Simulation summary

Formula, Symmetry, Case, Functional, Remark, Result
Se₅Sr₆, C2/m, electrons as charge carriers, HSE06 with spin–orbit coupling, -, 600 K Seebeck coefficient when doped to 1e+18 carriers per cubic centimeter -574 μV/K; 600 K Seebeck coefficient when doped to 1e+19 carriers per cubic centimeter -412 μV/K; 600 K Seebeck coefficient when doped to 1e+20 carriers per cubic centimeter -219 μV/K; 600 K Seebeck coefficient when doped to 1e+21 carriers per cubic centimeter -60 μV/K
MnO₁₂P₃TiZn, Cc, T/K = 300, r²SCAN+U, -, median free path ℓ of the phonons that carry heat 0.83 nm; v_median of heat-carrying phonons 1.7 km s⁻¹; median relaxation time of heat-carrying phonons 0.52 ps
(100)-oriented Nb₃Te surface, Pm3̄n, -, r²SCAN, -, workfunction 3.75 eV
Ca₃Ga₂Sr₂, C2/m, -, r²SCAN, -, E_f -0.29 eV atom⁻¹
CaF₁₂Nb₂, C2, -, HSE, -, calculated Eg (1L) 7.84 eV
amorphous Si55N22H17O6 at 2.617 g/cm³, -, -, r²SCAN+rVV10, a learned potential made the glass; this method failed its lab check; its conductivities tend to be low, thermal conductivity at 100 K from Allen-Feldman theory 0.410 W/(m·K); thermal conductivity at 150 K from Allen-Feldman theory 0.578 W/(m·K); thermal conductivity at 200 K from Allen-Feldman theory 0.688 W/(m·K); thermal conductivity at 250 K from Allen-Feldman theory 0.760 W/(m·K); thermal conductivity at 400 K from Allen-Feldman theory 0.872 W/(m·K); thermal conductivity at 500 K from Allen-Feldman theory 0.906 W/(m·K)
ordered Mg₀.₂₅Zn₀.₇₅O, Cm, -, r²SCAN, signs depend on the cell's orientation, lattice contribution to the linear electro-optic coefficient r51 -0.49 pm/V; lattice contribution to the linear electro-optic coefficient r13 -0.40 pm/V; lattice contribution to the linear electro-optic coefficient r11 -0.15 pm/V; lattice contribution to the linear electro-optic coefficient r21 0.24 pm/V; lattice contribution to the linear electro-optic coefficient r33 0.07 pm/V; lattice contribution to the linear electro-optic coefficient r62 0.09 pm/V
Ti3O3N2, Cmcm, "C on N's site, in equilibrium with the phases into which the crystal would decompose", r²SCAN with HSE06 band edges, further charges may be stable, E_form at the VBM (q = +1) 2.98 eV; E_form at the VBM (q = 0) 4.47 eV; E_form at the VBM (q = -1) 5.24 eV
hafnium(III) nitride, -, "(112̄0)-oriented film, ~8 Å thick, outermost Hf replaced by Zr", HSE12, -, DOS near EF (about ±0.2 eV) 0.212 states/eV per atom
Ba₂CrNbO₆, Fm3̄m, -, r²SCAN+U and HSE06, -, static dielectric constant κ 24.7
Ni4Cu3Ge, Pmma, -, r²SCAN, -, real dielectric function ε1(633 nm) -8.4; imaginary permittivity ε″ at 633 nm 17
CoMgMn₃O₈, P6₃mc, -, r²SCAN0, not the ground state, largest local spin magnetic moment μ_spin 2.773 μB
NH4AgCl3, P-4m2, -, r²SCAN, -, calculated electronic band gap 0.00 eV
AsInSn, F4̄3m, -, DFT-LDA, -, lowest Γ-point phonon frequency excluding acoustic modes (imaginary reported as negative) 63.85 cm-1
AgAuS₄Y₂, P6̄m2, -, r²SCAN and r²SCAN+rVV10, signs depend on the cell's orientation, lattice contribution to the linear electro-optic coefficient r22 0.06 pm/V
ordered Hg₀.₂₅Zn₀.₇₅Te, Pmn2₁, "F substitutional on Te, 2a (0, 0.82, 0.86), allowed μi giving the lowest defect ΔHf", r²SCAN+rVV10 with HSE06 band edges, further charges may be stable, defect formation enthalpy with the Fermi energy at midgap 1.42 eV